Ba5O4 (I4/m) by r²SCAN -> volume of the conventional unit cell (18 atoms) 437.9 Å³, volume per atom 24.33 Å³